DFT-HSE06 gives Sr17Cu18AuP18 (strontium copper gold phosphide) (No. 5) a unit cell volume of 2252 Å³, a number of atoms in the cell of 108 and a volume per atom of 20.85 Å³.
PET-OMat-S (machine-learned potential) predicts that AgNiP (silver nickel phosphide) (No. 139) has a unit-cell volume of 173.6 Å³ and a number of atoms in the cell of 12.
DFT-r2SCAN predicts that NbIrGe (niobium iridium germanide) (No. 62) has a cell volume (Z = 4) of 187.0 Å³.
r2SCAN+rVV10 predicts that SbTeSe4 (No. 10) has a volume of the conventional unit cell (6 atoms) of 162.1 Å³.
DFT-r2SCAN predicts that Ni3Bi2Se2 (nickel bismuth selenide) (No. 12) has a unit cell volume of 546.0 Å³ and a number of formula units Z of 4.
DFT-r2SCAN predicts that CsRbH2 (cesium rubidium hydride) (No. 123) has a unit cell volume of 120.2 Å³, a number of formula units Z of 1 and a volume per atom of 30.05 Å³.
r2SCAN+rVV10 predicts that Ca2Al2Sn2O9 (Pbcn) has a volume of the unit cell (60 atoms) of 730.8 Å³.
PET-OMAD-S (machine-learned potential) predicts that CaGaAl2As (calcium gallium aluminum arsenide) (No. 156) has a volume of the conventional unit cell of 106.5 Å³ and a number of formula units Z of 1.